When Cd2Sn2Sb3As in C2 is calculated with r2SCAN+rVV10, the volume of the conventional unit cell is 523.2 Å³ and the number of atoms in the cell is 16. When InGa4PBi4 in R3m is calculated with HSEsol, the volume of the conventional unit cell (hexagonal axes, Z = 3) is 893.9 Å³ and the volume per atom is 29.80 Å³. We ran r2SCAN+rVV10 on Ti₂Sr₅N₆ in C2/c and found that its volume of the conventional unit cell (52 atoms) is 949.0 Å³. We ran PBEsol on PdZr₂N in Cmcm and found that its volume of the conventional unit cell (16 atoms) is 241.3 Å³.